Calculated properties

r2SCAN+rVV10 gives Pr3TiSb5 [No. 193] a real part of the dielectric function at 633 nm of 5.5 and an ε″(633 nm) of 22.